| Crystal | Space group | Method | Result |
|---|---|---|---|
| zirconium palladium silicide (ZrPdSi) | Pnma | r²SCAN | volume of the conventional unit cell 196.9 Å³; number of formula units Z 4 |
| HfZrO4 | R-3m | PBE | volume of the conventional unit cell (hexagonal axes) 200.2 Å³; number of atoms in the cell 18 |
| beryllium silver titanium selenide (BeAg₂TiSe₄) | I-4 | PBEsol | volume of the conventional unit cell 360.2 Å³; number of atoms in the cell 16 |
| intermetallic Ag₂Zn₂Sn | P4/mbm | PET-OMat-S (machine-learned potential) | volume of the conventional unit cell (10 atoms) 190.6 Å³ |
| platinum silicide (PtSi₂) | Fm-3m | LDA | volume of the conventional unit cell 187.8 Å³; number of formula units Z 4 |
| Ta2CS | Amm2 | PBEsol | volume of the conventional unit cell (24 atoms) 341.0 Å³; volume per atom 14.21 Å³ |
| Zr3Co2PdAl3 | P-62m | PBEsol | volume of the conventional unit cell 144.0 Å³; number of atoms in the cell 9 |
| titanium germanide (TiGe) | Pnma | r²SCAN | volume of the conventional unit cell (8 atoms) 127.5 Å³ |
| tungsten iron silicide (WFeSi) | Pnma | r²SCAN | volume of the conventional unit cell 154.3 Å³; number of atoms in the cell 12; volume per atom 12.86 Å³ |
| intermetallic Sc₄Ru₃Al | P4/mmm | r²SCAN | volume of the conventional unit cell (Z = 1) 136.1 Å³ |
| low cristobalite (SiO₂) | - | PET-OMat-S (machine-learned potential) | volume of the conventional unit cell 183.4 Å³; number of atoms in the cell 12; volume per atom 15.29 Å³ |
| indium gallium nitride (InGaN₂) | Pna2₁ | GFN1-xTB (tight binding) | volume of the conventional unit cell 237.8 Å³; number of formula units Z 4; volume per atom 14.86 Å³ |
| rhodium bismuth selenide (RhBiSe) | P2₁3 | HSE06 | volume of the conventional unit cell 249.5 Å³; number of atoms in the cell 12 |
| S1 Se9 Ti1 V4 | P3m1 | rVV10 | volume of the conventional unit cell (Z = 1) 312.9 Å³ |
| TiSSe | P63mc | LDA | volume of the conventional unit cell (6 atoms) 117.6 Å³; volume per atom 19.60 Å³ |
| Au1 Ga1 S1 Te1 | I2₁2₁2₁ | PBEsol | volume of the conventional unit cell (16 atoms) 397.4 Å³ |
| intermetallic IrCoNiAl₃ | P3m1 | PET-OMat-S (machine-learned potential) | volume of the conventional unit cell 75.74 Å³; number of atoms in the cell 6; volume per atom 12.62 Å³ |
| rubidium copper titanium sulfide (Rb₂Cu₂TiS₄) | P4₂/mcm | PBE | volume of the conventional unit cell 428.6 Å³; number of formula units Z 2 |
| Laves phase KBi₂ | - | PET-MAD-S 1.6 (machine-learned potential) | volume of the conventional unit cell 861.3 Å³; number of atoms in the cell 24; volume per atom 35.89 Å³ |
| In2Ga4As5P | Cm | SevenNet-l3i5 (machine-learned potential) | volume of the conventional unit cell 602.2 Å³; number of formula units Z 2 |
| Nb1 S3 Se3 Ta3 | Pm | HSE06 | volume of the conventional unit cell (10 atoms) 190.0 Å³ |
| cesium zinc plutonium bromide (CsZn₂PuBr₈) | R-3 | r²SCAN+U | volume of the conventional unit cell (hexagonal axes, 36 atoms) 1233 Å³ |
| intermetallic Zr₂TiAl₃ | P4/mmm | r²SCAN | volume of the conventional unit cell 109.1 Å³; number of formula units Z 1 |
| TiGa3 | Pm-3m | PET-OMat-S (machine-learned potential) | volume of the conventional unit cell (4 atoms) 64.03 Å³ |
| intermetallic Ta₂Al | I4/mmm | HSE06 | volume of the conventional unit cell (Z = 2) 104.1 Å³ |
| L10 CuPd | - | LDA | volume of the conventional unit cell (2 atoms) 25.18 Å³ |
| cubic HfO2 | Fm-3m | revPBE | volume of the conventional unit cell (12 atoms) 132.5 Å³ |
| Sc2ZrGaC | P4/mmm | PET-MAD-S 1.6 (machine-learned potential) | volume of the conventional unit cell 88.96 Å³; number of formula units Z 1; volume per atom 17.79 Å³ |
| zirconium titanium germanide (ZrTiGe₂) | P4/mmm | vdW-DF-cx | volume of the conventional unit cell 75.46 Å³; number of formula units Z 1 |
| intermetallic WAl₅ | R32 | r²SCAN | volume of the conventional unit cell (hexagonal axes, Z = 3) 272.1 Å³ |
| scandium yttrium nitride (Sc₆YN₇) | I4/mmm | PBEsol | volume of the conventional unit cell (Z = 2) 326.1 Å³; volume per atom 11.65 Å³ |
| hafnium molybdenum nitride (HfMo₂N₂) | Immm | MS-B86bl | volume of the conventional unit cell 119.3 Å³; number of atoms in the cell 10; volume per atom 11.93 Å³ |